First-principles data

1. tetragonal AuNiPd2 (P4/mmm), Li atom occupying an Au lattice site (Li_Au), substituted fraction x = 1/8: MACE-MPA-0 (machine-learned potential) substitution energy -1.0 eV
2. In3Ga3S2Te4 (Cm), Se substituting for S (site 1 of 2), 1 in 6: PET-MAD-S 1.6+D3(BJ) (machine-learned potential) substitution energy 0.1 eV
3. tetragonal ZnCu6O8 (I4/mmm), F atom occupying an O lattice site (F_O), substituted fraction x = 1/16: DFT-r2SCAN substitution energy -0.9 eV
4. tetragonal SnHgCs2Te4 (I-42m), In atom occupying a Hg lattice site (In_Hg), substituted fraction x = 1/4: DFT-PBEsol (remark: doubtful) substitution energy -0.4 eV
5. stannite-type ZnCu2GeS4, Pb atom occupying a Ge lattice site (Pb_Ge), substituted fraction x = 1/4: SevenNet-l3i5 (machine-learned potential) substitution energy 0.9 eV
6. cubic Cr23C6 (Fm-3m), Zr atom occupying a Cr lattice site (Zr_Cr) (12-fold site), substituted fraction x = 1/23: DFT-r2SCAN (remark: doubtful) substitution energy 0.6 eV
7. diamond cubic Sn, substitutional Nb atom (Nb_Sn), substituted fraction x = 1/32: TM (remark: doubtful: it includes the strain energy of another functional's geometry) substitution energy 3.5 eV
8. rhombohedral WVTi3C5 (R3m), P atom occupying a C lattice site (P_C) (site 4 of 5), substituted fraction x = 1/20: SevenNet-0 (machine-learned potential) substitution energy -0.1 eV
9. BeHgS₂ (#122), Ag replacing Be, on 1 of 8 sublattice sites: WC (remark: doubtful: it includes the strain energy of another functional's geometry) substitution energy 3.0 eV
10. trigonal TaTiGe (P31m), Nb atom occupying a Ti lattice site (Nb_Ti), substituted fraction x = 1/9: r²SCAN+SOC substitution energy 0.8 eV
11. tetragonal MoNb2Hf (P4/mmm), Pb atom occupying a Nb lattice site (Pb_Nb), substituted fraction x = 1/16: DFT-r2SCAN substitution energy 0.6 eV
12. tetragonal Ag2Au2Sr (I4/mmm), In atom occupying an Ag lattice site (In_Ag), substituted fraction x = 1/10: DFT-HSE06 substitution energy -0.5 eV
13. monoclinic BeP2 (C2/c), Al atom occupying a Be lattice site (Al_Be) (site 1 of 2), substituted fraction x = 1/8: r²SCAN+D3(BJ) (remark: doubtful: it includes the strain energy of another functional's geometry) substitution energy 0.8 eV
14. cubic Laves phase Co2Ti, Cr atom occupying a Ti lattice site (Cr_Ti), substituted fraction x = 1/8: DFT-PBEsol substitution energy 1.5 eV
15. tetragonal Mo3Ta4 (I4/mmm), Zr atom occupying a Ta lattice site (Zr_Ta) (14-fold site), substituted fraction x = 1/20: DFT-r2SCAN substitution energy 0.7 eV
16. In3GaSe4 (P-1), Si substituting for In (site 3 of 3), 1 in 12: PET-OMat-S+D3(BJ) (machine-learned potential) substitution energy 1.1 eV
17. rhombohedral AgNCO (R-3), S atom occupying an O lattice site (S_O), substituted fraction x = 1/6: BEEF-vdW substitution energy 0.7 eV
18. Pt3Ag (I4/mmm), Cd substituting for Ag, 1 in 8: PET-MAD-S 1.6 (machine-learned potential) substitution energy -0.8 eV
19. monoclinic Al8Pd4Sr (C2/m), Pt atom occupying a Pd lattice site (Pt_Pd), substituted fraction x = 1/8: DFT-PBEsol substitution energy -0.4 eV
20. rhombohedral BiFeO3 (R3c), As substituting for O, 1 in 18: DFT-HSE06 (remark: doubtful: it includes the strain energy of another functional's geometry) substitution energy 5.4 eV
21. tetragonal NbZr5CN5 (P4/mmm), Ta atom occupying a Nb lattice site (Ta_Nb), substituted fraction x = 1/4: MACE-MPA-0 (machine-learned potential) substitution energy 0.1 eV
22. tetragonal GaRhRuTa (I-4m2), Ge atom occupying a Ga lattice site (Ge_Ga), substituted fraction x = 1/8: PET-OMat-S (machine-learned potential) substitution energy 0.5 eV
23. tetragonal Zn3BeTe4 (P-4m2), Br atom occupying a Te lattice site (Br_Te) (next to 2 Be and 2 Zn), substituted fraction x = 1/16: PET-OMAD-S (machine-learned potential) substitution energy 0.2 eV
24. CaIrP (P213), Au substituting for Ir, 1 in 8: DFT-HSE06 substitution energy 1.0 eV
25. trigonal Ti2NbSr3O9 (P-3m1), N atom occupying an O lattice site (N_O) (next to 2 Ti), substituted fraction x = 1/27: DFT-HSE06 substitution energy 3.0 eV
26. trigonal Ga3In3N5As (P3m1), P atom occupying a N lattice site (P_N) (site 2 of 5), substituted fraction x = 1/20: DFT-PBEsol substitution energy 1.1 eV
27. Pt2Tl2O7 pyrochlore, Ge atom occupying a Tl lattice site (Ge_Tl), substituted fraction x = 1/8: vdW-DF-C09 (remark: doubtful: it includes the strain energy of another functional's geometry) substitution energy -0.3 eV
28. tetragonal HgCu2I4 (P-42m), Ga atom occupying a Hg lattice site (Ga_Hg), substituted fraction x = 1/4: DFT-PBEsol substitution energy 0.2 eV
29. tetragonal ZrHfCN (P4mm), Sn atom occupying a Zr lattice site (Sn_Zr) (next to 2 C and 4 N), substituted fraction x = 1/12: PET-OMAD-S (machine-learned potential) substitution energy 5.8 eV
30. orthorhombic V2Zn3O8 (Cmce), Au atom occupying a Zn lattice site (Au_Zn) (site 2 of 2), substituted fraction x = 1/6: DFT-HSE06 substitution energy 4.8 eV
31. triclinic ordered In0.625Ga0.375P (P1), Sn atom occupying an In lattice site (Sn_In) (site 1 of 5), substituted fraction x = 1/10: BEEF-vdW (remark: doubtful: it includes the strain energy of another functional's geometry) substitution energy 1.1 eV
32. α-CdP2, Ni atom occupying a P lattice site (Ni_P) (site 2 of 2), substituted fraction x = 1/16: TM (remark: doubtful: it includes the strain energy of another functional's geometry) substitution energy 2.0 eV